HfNbSi2 in Pmc21
functional: r2SCAN meta-GGA
electrons per atom (filled shells, Hf 5d): 3.4
band centre from the Fermi level (filled shells, Hf 5d): -3.14 eV
electrons per atom (filled shells, Nb 4d): 4.5
band centre from the Fermi level (filled shells, Nb 4d): -2.85 eV
electrons per atom (filled shells, Si 3p): 2.8
band centre from the Fermi level (filled shells, Si 3p): -4.51 eV